First-principles data

- AlAsGaSb (space group #156), biaxially strained by -1.2% in the (0001) plane: AM05 computed bandgap energy 0.34 eV
- SrPtSnSiGe (space group P4mm), 2 + 2 superlattice: r2SCAN computed bandgap energy 0.00 eV
- Na2BeGeS4 (space group I-4): HSE06 computed bandgap energy 4.03 eV
- paramontroseite VO2 (space group Pnma), +2.4% biaxial strain in the (010) plane: HSE06 (remark: doubtful) computed bandgap energy 1.16 eV; vs observed: unstrained VO2 (P21/c): band gap = 0.6 eV (298 K)
- CaMg$_{14}$MnO$_{16}$ (calcium magnesium manganese oxide) (space group #123): HSE06 computed bandgap energy 4.09 eV
- CaInGe (calcium indium germanide) (space group #194): HSE06 computed bandgap energy 0.00 eV
- Lu$_{2}$O$_{4}$ (space group #12): HSE06 computed bandgap energy 5.93 eV
- Cd$_{3}$In$_{2}$Cl$_{8}$ (cadmium indium chloride) (space group #12): HSE06 computed bandgap energy 3.70 eV
- Al6P2AsSb3 (space group P3m1), -1.5% biaxial strain in the (11-20) plane: HSE06 computed bandgap energy 0.73 eV
- Hf$_{3}$TaNi$_{2}$ intermetallic (space group #42): r2SCAN computed bandgap energy 0.00 eV
- AgCdAlTe$_{3}$ (silver cadmium aluminum telluride) (space group #8): r2SCAN+rVV10 computed bandgap energy 0.92 eV
- La$_{8}$RhPt$_{2}$ intermetallic (space group #12): r2SCAN computed bandgap energy 0.00 eV